Within r2SCAN meta-GGA, LaNi3Pt2 (Cmmm, #65) is found to have a heat of formation of -0.60 eV/atom.
The (010) surface plane of ordered Cd0.6Zn0.4Te0.2Se0.8 (Imm2, #44) (Se-terminated, with Zn beneath) was studied in r²SCAN+rVV10, where its surface energy σ equals 0.51 J/m².
Within r²SCAN + spin-orbit coupling, C8H5F3N2 (P32, #145) is found to have a bandgap (r2SCAN, SOC included) of 3.44 eV.
In the lab, GdAlO3 (Pnma) shows an ordered moment of 6.1 μB (for Gd, below 0.83 of the Néel temperature, neutron diffraction). Within LDA (VWN), GdAlO3 (R-3c) is found to have a largest local magnetic moment (spin contribution) of 6.909 μB.
Within r²SCAN+rVV10, C18H13N3O3 (P-1, #2) is found to have an energy above the convex hull of 329 meV per atom, a cohesive energy of 5.23 eV/atom and a density of 1.51 g/cm³.
Within r2SCAN meta-GGA, N5Sc8 (R-3m, #166) is found to have a heat of formation of -1.67 eV/atom.
Within OFR2, C5MoSi4 (R3m, #160) is found to have a D(E) averaged from about 0.2 eV below to about 0.2 eV above EF of 0.136 states/eV per atom.
Ag2HgSe2SiTe2 (C2, #5) was studied in r²SCAN+rVV10, where its Vzz(Ag) equals -6.76 ×10²¹ V/m², its EFG asymmetry parameter η at the Ag site equals 0.70, its Vzz(Si) equals -1.04 ×10²¹ V/m², its EFG asymmetry parameter η at the Si site equals 0.48, its Vzz(Te) equals -38.2 ×10²¹ V/m² and its EFG asymmetry parameter η at the Te site equals 0.80.